First-principles data

r²SCAN+U run on NiPt3O6 (space group Cmmm) finished: effective hole mass along the crystallographic c axis = 0.27 m₀, m_h* (∥ b) = 32 m₀
r²SCAN run on HgAlF₅ (space group Immm, #71) finished: electron density-of-states effective mass = 0.61 m₀, effective density of states for electrons at T = 300 K = 1.2e+19 cm⁻³, hole effective mass = 6.0 m₀, density-of-states mass m_d* for holes = 8.8 m₀, effective density of states at the valence band edge at 300 K = 6.6e+20 cm⁻³, splitting of the top two valence bands = 0.41 eV